Simulation summary

[r2SCAN+rVV10] KBaPo3 in Cmcm: V/N = 44.1 A^3/atom
[PBE] MoRe in Pm-3m: V/N = 15.4 A^3/atom